{"compound": "AuGe5Se4", "space_group": "I4/mmm", "method": "r²SCAN", "calculated fundamental gap including spin–orbit effects [eV]": 0.00}
{"compound": "Pd-Hg compound PdHg", "space_group": "P213", "method": "r²SCAN", "calculated fundamental gap including spin–orbit effects [eV]": 0.00}
{"compound": "lanthanum scandium antimonide La2ScSb3", "space_group": "C2/m", "method": "HSE06", "calculated fundamental gap including spin–orbit effects [eV]": 0.00}
{"compound": "BiCa2Ba2SbN", "space_group": "I4mm", "method": "r2SCAN+rVV10", "calculated fundamental gap including spin–orbit effects [eV]": 0.00}
{"compound": "YCI", "space_group": "C2/m", "method": "HSE06", "calculated fundamental gap including spin–orbit effects [eV]": 0.00, "lab value": "band gap 0 eV (a metal, no gap)"}
{"compound": "Pd2Pt9Sb", "space_group": "P4/mmm", "method": "r²SCAN", "calculated fundamental gap including spin–orbit effects [eV]": 0.00}
{"compound": "Ni-Au-Zn compound NiAu2Zn2", "space_group": "C2/m", "method": "r²SCAN", "calculated fundamental gap including spin–orbit effects [eV]": 0.00}
{"compound": "MnNi2Pt8", "space_group": "C2/m", "method": "r²SCAN", "calculated fundamental gap including spin–orbit effects [eV]": 0.00}
{"compound": "lanthanum palladium antimonide La2Pd6Sb3", "space_group": "P-62m", "method": "r²SCAN", "calculated fundamental gap including spin–orbit effects [eV]": 0.00}
{"compound": "MgRhCuSn", "space_group": "F-43m", "method": "r²SCAN", "calculated fundamental gap including spin–orbit effects [eV]": 0.00}
{"compound": "Sc6SiTe5", "space_group": "C2/m", "method": "r²SCAN", "calculated fundamental gap including spin–orbit effects [eV]": 0.00}
{"compound": "hafnium titanium aluminum nitride Hf2Ti4Al3N3", "space_group": "C2/c", "method": "r²SCAN", "calculated fundamental gap including spin–orbit effects [eV]": 0.00}
{"compound": "Eu-Bi compound EuBi2", "space_group": "Cmcm", "method": "r2SCAN+rVV10", "calculated fundamental gap including spin–orbit effects [eV]": 0.00}
{"compound": "Y2Pd5Au", "space_group": "Pbam", "method": "r²SCAN", "calculated fundamental gap including spin–orbit effects [eV]": 0.00}
{"compound": "silver tantalum telluride AgTaTe4", "space_group": "P-1", "method": "HSE06", "calculated fundamental gap including spin–orbit effects [eV]": 0.00}
{"compound": "Sr-Mg-Au compound SrMg2Au", "space_group": "Cmcm", "method": "r²SCAN", "calculated fundamental gap including spin–orbit effects [eV]": 0.00}
{"compound": "TaLi6Sb17O48", "space_group": "C2/m", "method": "HSE06", "calculated fundamental gap including spin–orbit effects [eV]": 2.59, "density [g/cm^3]": 6.34, "formation energy ΔEcp relative to the most competing phases [meV/atom]": 34}
{"compound": "Ca-Y-Ir-Pd compound CaYIrPd", "space_group": "F-43m", "method": "r²SCAN", "calculated fundamental gap including spin–orbit effects [eV]": 0.00}
{"compound": "Ti16Ge8O47Te", "space_group": "P1", "method": "HSE06", "calculated fundamental gap including spin–orbit effects [eV]": 3.23, "density [g/cm^3]": 2.59, "formation energy ΔEcp relative to the most competing phases [meV/atom]": 67}
{"compound": "strontium rhodium antimonide SrRhSb", "space_group": "Pnma", "method": "r²SCAN", "calculated fundamental gap including spin–orbit effects [eV]": 0.00}
{"compound": "Ge3W2MoO12", "space_group": "C2/m", "method": "HSE06", "calculated fundamental gap including spin–orbit effects [eV]": 0.94}
{"compound": "Ta-Ni compound Ta3Ni4", "space_group": "I4/mmm", "method": "r²SCAN", "calculated fundamental gap including spin–orbit effects [eV]": 0.00}
{"compound": "magnesium iridium phosphide Mg2Ir12P7", "space_group": "P-6", "method": "r²SCAN", "calculated fundamental gap including spin–orbit effects [eV]": 0.00}
{"compound": "Mg-Ir-Pd compound Mg3IrPd2", "space_group": "P4/mmm", "method": "r²SCAN", "calculated fundamental gap including spin–orbit effects [eV]": 0.00}
{"compound": "Tm-Pd-Pb compound Tm2Pd2Pb", "space_group": "P4/mbm", "method": "r²SCAN", "remark": "4f levels left out", "calculated fundamental gap including spin–orbit effects [eV]": 0.00}
{"compound": "La-In-Bi compound La6In5Bi", "space_group": "Immm", "method": "r²SCAN", "calculated fundamental gap including spin–orbit effects [eV]": 0.00}
{"compound": "Pd2PuLaAs2O2", "space_group": "P4mm", "method": "r²SCAN", "calculated fundamental gap including spin–orbit effects [eV]": 0.00}
{"compound": "Bi0.208Sb1.792S3", "space_group": "Pnma", "system": "random mixed crystal", "method": "HSE06", "calculated fundamental gap including spin–orbit effects [eV]": 1.74, "calculated smallest direct gap [eV]": 1.95, "calculated bowing constant of the band gap [eV]": -0.01, "SOC-corrected bandgap bowing parameter [eV]": 0.50}
{"compound": "Zr-Rh-Pt-In compound ZrRhPtIn", "space_group": "I-4m2", "method": "r²SCAN", "calculated fundamental gap including spin–orbit effects [eV]": 0.00}
{"compound": "Rh2Te", "space_group": "P-62m", "method": "HSE06", "calculated fundamental gap including spin–orbit effects [eV]": 0.00, "lab value": "Rh2Te (phase not stated): band gap 0 eV (a metal, no gap)"}
{"compound": "W5Rh6Pt", "space_group": "Immm", "method": "r²SCAN", "calculated fundamental gap including spin–orbit effects [eV]": 0.00}
{"compound": "Y-Ir-Pd-Ga compound Y2IrPdGa4", "space_group": "Amm2", "method": "r²SCAN", "calculated fundamental gap including spin–orbit effects [eV]": 0.00}